DFT results

- USi [Pnma]: r²SCAN volume of the conventional unit cell (Z = 4) 150.4 Å³
- PdMnF6 [No. 163]: r2SCAN+U unit cell volume (16 atoms) 201.9 Å³
- Cr2Sr2BaO8 [No. 5]: r2SCAN+U cell volume 372.3 Å³, number of atoms in the cell 26
- SrSc2In3 [P4/mmm]: PET-MAD-S 1.6 (machine-learned potential) unit-cell volume 152.9 Å³, number of formula units Z 1
- AlB2-type TaB2 [P6/mmm]: optB86b-vdW conventional cell volume (3 atoms) 27.51 Å³, volume per atom 9.170 Å³
- Ga7Hf10 [No. 162]: r²SCAN unit cell volume (17 atoms) 325.9 Å³, volume per atom 19.17 Å³
- cadmium sulfide [No. 186]: PET-OMAD-S (machine-learned potential) volume of the conventional unit cell (40 atoms) 989.7 Å³
- AuLaO [No. 129]: mBEEF cell volume (6 atoms) 123.9 Å³